First-principles data

[r²SCAN] rhombohedral TiNb₃O₆ (space group R-3, No. 148), temperature: 300, carriers: holes, doping: 19: AMSET peak σS² along the most favorable axis divided by σS² along the least favorable axis at equal p-type doping and 300 K = 8.8, figure of merit zT at room temperature and optimal hole doping, using an assumed value of κl = 0.36, deformation potential constant for holes = 1.7 eV, ε∞ used in AMSET = 9.4, low-frequency dielectric constant used as input to AMSET = 22.3, effective energy of the polar optical phonons = 60 meV